DFT results

r2SCAN shifted to the HSE06 gap predicts that Li3NpS3 (space group R-3) has a theoretical offset of the absorption onset above the band gap of 0.07 eV, an energy at which direct absorption first reaches 10 per micrometre of 2.67 eV, an optical absorption coefficient for vertical transitions at a wavelength of 589 nm of 0.00 per μm and a photovoltaic efficiency limit of a 0.5 μm film from direct optical transitions of 9.9 %.